Computed values

Electrons in Cu2HgSnSe2S2 (Fmm2) was studied in r²SCAN+SOC (remark: The undoped crystal's own electrons and holes change the coefficient by 10 μV/K or more up to 10¹⁸ per cm³ at 300 K, up to 10¹⁹ at 600 K and up to 10¹⁹ at 900 K, and the second set's often at heavier doping and lower temperature too. Those values hang on the gap, and on giving electrons and holes the same relaxation time. r2SCAN usually makes a gap too narrow. HSE06 gives these bands a gap of 0.54 eV), where its thermopower at 300 K for a doping level of 1e+18 cm⁻³ equals -113 μV K⁻¹, its thermopower at 300 K for a doping level of 1e+19 cm⁻³ equals -76 μV K⁻¹ and its thermopower at 300 K for a doping level of 1e+20 cm⁻³ equals -46 μV K⁻¹.
Electrons in the conduction band of H-phase Ti2CS was studied in r²SCAN+SOC (remark: The undoped crystal's own electrons and holes change the coefficient by 10 μV/K or more up to 10²¹ per cm³ at 300 K, up to 10²¹ at 600 K and up to 10²¹ at 900 K, and the second set's often at heavier doping and lower temperature too. Those values hang on the overlap, and on giving electrons and holes the same relaxation time. r2SCAN can close a real gap), where its thermopower at 300 K for a doping level of 1e+18 cm⁻³ equals -23 μV K⁻¹, its thermopower at 300 K for a doping level of 1e+19 cm⁻³ equals -23 μV K⁻¹, its thermopower at 300 K for a doping level of 1e+20 cm⁻³ equals -24 μV K⁻¹ and its thermopower at 300 K for a doping level of 1e+21 cm⁻³ equals -27 μV K⁻¹.
Within r²SCAN+SOC, holes in BaH2 (Pnma) is found to have a thermopower at 300 K for a doping level of 1e+18 cm⁻³ of 614 μV K⁻¹, a thermopower at 300 K for a doping level of 1e+19 cm⁻³ of 416 μV K⁻¹, a thermopower at 300 K for a doping level of 1e+20 cm⁻³ of 221 μV K⁻¹ and a thermopower at 300 K for a doping level of 1e+21 cm⁻³ of 62 μV K⁻¹.
Holes in monoclinic CdCN3H6I3 (Cc) was studied in r²SCAN+SOC, where its thermopower at 300 K for a doping level of 1e+18 cm⁻³ equals 597 μV K⁻¹, its thermopower at 300 K for a doping level of 1e+19 cm⁻³ equals 401 μV K⁻¹, its thermopower at 300 K for a doping level of 1e+20 cm⁻³ equals 222 μV K⁻¹ and its thermopower at 300 K for a doping level of 1e+21 cm⁻³ equals 76 μV K⁻¹.
Electrons in the conduction band of orthorhombic Ga4CaBaO8 (Imm2) was studied in HSE06+SOC, where its thermopower at 300 K for a doping level of 1e+18 cm⁻³ equals -366 μV K⁻¹, its thermopower at 300 K for a doping level of 1e+19 cm⁻³ equals -179 μV K⁻¹ and its thermopower at 300 K for a doping level of 1e+20 cm⁻³ equals -52 μV K⁻¹.
Within HSE06+SOC, holes in tetragonal magnesium gallium selenide (MgGa2Se4) (I-4) is found to have a thermopower at 300 K for a doping level of 1e+18 cm⁻³ of 564 μV K⁻¹, a thermopower at 300 K for a doping level of 1e+19 cm⁻³ of 367 μV K⁻¹, a thermopower at 300 K for a doping level of 1e+20 cm⁻³ of 182 μV K⁻¹ and a thermopower at 300 K for a doping level of 1e+21 cm⁻³ of 63 μV K⁻¹.
Within HSE06+SOC, electrons in the conduction band of tetragonal indium sulfide (In2S3) (I41md) is found to have a thermopower at 300 K for a doping level of 1e+18 cm⁻³ of -340 μV K⁻¹, a thermopower at 300 K for a doping level of 1e+19 cm⁻³ of -158 μV K⁻¹ and a thermopower at 300 K for a doping level of 1e+20 cm⁻³ of -44 μV K⁻¹.
Within HSE06+SOC, holes in α-germanium selenide is found to have a thermopower at 300 K for a doping level of 1e+18 cm⁻³ of 539 μV K⁻¹, a thermopower at 300 K for a doping level of 1e+19 cm⁻³ of 344 μV K⁻¹, a thermopower at 300 K for a doping level of 1e+20 cm⁻³ of 170 μV K⁻¹ and a thermopower at 300 K for a doping level of 1e+21 cm⁻³ of 57 μV K⁻¹.
Within r²SCAN+SOC, electrons in Ba3V2Se8 (R-3m) (remark: The undoped crystal's own electrons and holes change the coefficient by 10 μV/K or more up to 10¹⁹ per cm³ at 900 K, and the second set's often at heavier doping and lower temperature too. Those values, of which some even have their sign reversed, hang on the gap, and on giving electrons and holes the same relaxation time. r2SCAN usually makes a gap too narrow. HSE06 gives these bands a gap of 1.50 eV) is found to have a thermopower at 300 K for a doping level of 1e+18 cm⁻³ of -692 μV K⁻¹, a thermopower at 300 K for a doping level of 1e+19 cm⁻³ of -494 μV K⁻¹, a thermopower at 300 K for a doping level of 1e+20 cm⁻³ of -296 μV K⁻¹ and a thermopower at 300 K for a doping level of 1e+21 cm⁻³ of -103 μV K⁻¹.
Electrons in BaSr3O4 (Cmmm) was studied in r²SCAN+SOC, where its thermopower at 300 K for a doping level of 1e+18 cm⁻³ equals -476 μV K⁻¹, its thermopower at 300 K for a doping level of 1e+19 cm⁻³ equals -285 μV K⁻¹, its thermopower at 300 K for a doping level of 1e+20 cm⁻³ equals -131 μV K⁻¹ and its thermopower at 300 K for a doping level of 1e+21 cm⁻³ equals -37 μV K⁻¹.
Within HSE06+SOC, electrons in the conduction band of orthorhombic RhPtCuS4 (Imma) is found to have a thermopower at 300 K for a doping level of 1e+18 cm⁻³ of -527 μV K⁻¹, a thermopower at 300 K for a doping level of 1e+19 cm⁻³ of -331 μV K⁻¹, a thermopower at 300 K for a doping level of 1e+20 cm⁻³ of -153 μV K⁻¹ and a thermopower at 300 K for a doping level of 1e+21 cm⁻³ of -46 μV K⁻¹.
Electrons in YBiS3 (P21/m) was studied in HSE06+SOC, where its thermopower at 300 K for a doping level of 1e+18 cm⁻³ equals -577 μV K⁻¹, its thermopower at 300 K for a doping level of 1e+19 cm⁻³ equals -380 μV K⁻¹, its thermopower at 300 K for a doping level of 1e+20 cm⁻³ equals -190 μV K⁻¹ and its thermopower at 300 K for a doping level of 1e+21 cm⁻³ equals -48 μV K⁻¹.